Calculated properties

| Formula | Symmetry | Method | Bulk modulus [GPa] |
|---|---|---|---|
| In₄Na₂K₃I₉ | Immm | r2SCAN+rVV10 | 16 |